We ran SevenNet-l3i5 (machine-learned potential) on tetragonal Nb4MoSi3 (space group I4/mcm) and found that its arithmetic mean of the Voigt and Reuss shear moduli is 77.94 GPa, its Hill Young's modulus E_H is 205.5 GPa, its C11 is 333.9 GPa, its C12 is 112.7 GPa, its C13 is 133.8 GPa and its C33 is 270.2 GPa.
When tetragonal Zr2PtBe2 (space group P4/mbm) is calculated with r²SCAN, the imaginary part of the interband dielectric function at 0.5 eV is 30, the imaginary part of the interband dielectric function at 0.75 eV is 46, the imaginary part of the interband dielectric function at 1 eV is 36, the imaginary part of the interband dielectric function at 1.25 eV is 22, the imaginary part of the interband dielectric function at 1.5 eV is 19 and the imaginary part of the interband dielectric function at 2 eV is 21.